Calculations on CsRb2CaBr5 in Immm with r2SCAN+rVV10 yield a Rb NQCC (absolute value) of 8.74 MHz, a highest Rb NQR frequency of 4.39 MHz, an electric field gradient (EFG) V$_{zz}$ at calcium nuclei of 0.56 ×10²¹ V/m², an EFG asymmetry parameter η at the Ca site of 0.61, a Ca NQCC (absolute value) of 0.557 MHz and a highest Ca NQR frequency of 0.115 MHz.